Computed values

| Crystal | Space group | Method | Remark | Magnetic moment [μB per formula unit] |
|---|---|---|---|---|
| ReUO6 | R-3, #148 | r2SCAN+rVV10 | the magnetic order is undecided | 1.00 |